Calculated properties

PrSn3 (Pm-3m) was studied in r²SCAN, where its superconducting gap Δ neglecting 4f magnetic moments equals 1.3 meV, its superconducting gap spread without 4f moments equals 16 %, its superconducting penetration depth λL (4f moments omitted) equals 41 nm, its ξ (no 4f moments) equals 71 nm, its electronic specific heat coefficient γ including electron-phonon enhancement equals 12 mJ/(K² mol of formula units) and its total density of states at EF (spin up + spin down) equals 0.56 per eV per atom.
Within r2SCAN+rVV10 with HSE06 band edges, B on Si's site in SiSe2 (P21/c) (site 4e at 0.16 0.15 0.28) (remark: further charges may be stable) is found to have an unpaired-spin count for q = 0 of 1 and an unpaired-spin count for q = -1 of 0.00.
Within r²SCAN, TaNb6Ag (Pm-3) (remark: doubtful) is found to have a dimensionless electron–phonon coupling λel-ph of 2.195 and an average distance an electron travels between collisions at 300 K of 0.762 nm.
YCo2ZnGe2 (P-3m1) was studied in r²SCAN, where its Vzz at the Y nucleus equals 0.37 ×10²¹ V/m², its EFG asymmetry parameter η at the Y site equals 0.53, its Vzz at the Co nucleus equals 2.10 ×10²¹ V/m², its EFG asymmetry parameter η at the Co site equals 0.15, its Co quadrupolar coupling constant CQ (absolute value) equals 21.4 MHz and its highest-frequency Co NQR line equals 4.57 MHz.
glassy Al0.8Ca0.2O1.298N0.068 was studied in r2SCAN+rVV10 (remark: a learned potential made the glass), where its high-frequency relative permittivity (ε∞) equals 2.89 and its εs equals 10.1.
LaBePuN3 (P-1) was studied in r²SCAN, where its n-type DOS effective mass equals 1.2 mₑ, its effective density of states in the conduction band at 300 K equals 3.2e+19 per cm³, its spacing of the two lowest conduction bands in the spin channel of the CBM equals 0.05 eV, its energy of the opposite-spin conduction band minimum above the CBM equals 0.27 eV, its valence-band hole effective mass equals 9.7 mₑ and its effective hole mass for density of states calculations equals 8.7 mₑ.
Within r2SCAN shifted to the HSE06 gap, KRhTeO6 (P312) is found to have a computed blueshift of the absorption onset from the bandgap of 0.08 eV, a direct absorption edge (α = 10 μm⁻¹) of 1.83 eV, an absorption coefficient at 589 nm from direct transitions of 2.7 per μm and a η_max of an ideal 0.5 μm thick solar cell (direct transitions only) of 25.7 %.
A chlorine substitutional on oxygen (Cl_O) in BaSb2O6 (P-31m) (in the growth that favours it most) was studied in r2SCAN with HSE06 band edges, where its formation energy (EF = Eg/2) equals 0.98 eV.